{"compound": "rhombohedral ZnGaPS", "space_group": "R3m", "method": "HSE06 hybrid DFT", "calculated bandgap energy [eV]": 2.77}
{"compound": "tetragonal HoBi2O4Cl", "space_group": "P4/mmm", "system": "positive charge carriers (holes)", "method": "r2SCAN + spin-orbit coupling", "Seebeck coefficient α for a doping density of 1e+18/cm³ at 900 K [μV K⁻¹]": 763, "Seebeck coefficient α for a doping density of 1e+19/cm³ at 900 K [μV K⁻¹]": 565, "Seebeck coefficient α for a doping density of 1e+20/cm³ at 900 K [μV K⁻¹]": 369, "Seebeck coefficient α for a doping density of 1e+21/cm³ at 900 K [μV K⁻¹]": 188}
{"compound": "orthorhombic YTaIr2Sb2", "space_group": "Pmn21", "method": "r2SCAN meta-GGA", "C44 [GPa]": 64.9, "C55 [GPa]": 70.6, "C66 [GPa]": 64.8}
{"compound": "monoclinic Y6CN2S2", "space_group": "C2/m", "method": "r2SCAN meta-GGA", "Im ε_inter at ħω = 3 eV": 4.3, "Im ε_inter at ħω = 5 eV": 5.3}